ordered BeGeAs<sub>0.5</sub>P<sub>1.5</sub> (space group C2), (11-1)-oriented surface, terminated by As over BeGe, from the bulk band edges; hybrid DFT (HSE06); surface electron affinity 4.08 eV
Nd2Mn3Sb4S12 (space group P-1), (-131) surface, ending in S over NdSb, from the bulk band edges; DFT (r2SCAN) (remark: 4f levels left out); surface electron affinity 3.47 eV
SrPdTeO<sub>6</sub> (space group P312), (11-20)-oriented surface, terminated by 2 O over O, from the bulk band edges; DFT (r2SCAN); surface electron affinity 5.24 eV
La<sub>2</sub>PtO<sub>2</sub> (space group I4/mmm), (103)-oriented surface, terminated by O over La, from the bulk band edges; DFT (r2SCAN); surface electron affinity 2.39 eV